DFT results

monoclinic HfRuZn11 (C2/m, #12); r²SCAN; number of electrons in occupied 5d states per Hf atom: 3.7; DOS-weighted average of E − E_F over occupied Hf 5d states: -2.10 eV; number of electrons in occupied 4d states per Ru atom: 8.0; DOS-weighted average of E − E_F over occupied Ru 4d states: -2.22 eV; number of electrons in occupied 3d states per Zn atom: 10; DOS-weighted average of E − E_F over occupied Zn 3d states: -7.70 eV
LiFePO4 (Pnma); HSE06; calculated electronic band gap: 4.10 eV
orthorhombic Ru2Ir3Co (Amm2, #38), uniaxially strained by +2% along [100], zero transverse strain; SevenNet-0 (machine-learned potential); strain energy E_s: 7.312 meV atom⁻¹; σ (uniaxial, tension positive): 8.142 GPa
trigonal TiNb3S4Se4 (P3m1, #156), P = 3 GPa; r²SCAN+D3(BJ)-ATM; calculated electronic band gap: 0.00 eV